Simulation summary

Task: estimate the r2SCAN+U result for FrUCl6 [R-3m].
Answer: theoretical direct band gap 2.44 eV and theoretical band gap with SOC 2.16 eV

Task: estimate the HSE result for Ti3GeO8 [P2/m].
Answer: theoretical direct band gap 3.19 eV